Formula; Symmetry; Method; Mean distance from Bi to its nearest neighbour [Å]
Ba2HgBiSb; P21/m; r2SCAN meta-GGA; 3.124